Computed values

## barium yttrium cobalt oxide BaY2CoO5 [#14], temperature: 300
r²SCAN+U results
remark: without scattering by spins
maximum directional κL at room temperature from the r2SCAN+U phonon Boltzmann transport equation: 3.22 W/m-K
average lattice thermal conductivity of the isotopically pure crystal at room temperature (BTE, r2SCAN+U): 2.73 W/m-K
a-axis lattice thermal conductivity κ_lat at room temperature (r2SCAN+U, phonon BTE): 3.22 W/m-K
lattice thermal conductivity along the b axis at room temperature (BTE, r2SCAN+U): 2.58 W/m-K
r²SCAN+U Boltzmann transport lattice thermal conductivity κ_lat along [001] at room temperature: 2.39 W/m-K